Ga4SeS5 (space group No. 1) by PET-MAD-S 1.6+D3(BJ) (machine-learned potential) => conventional cell volume 217.3 Å³, number of atoms in the cell 10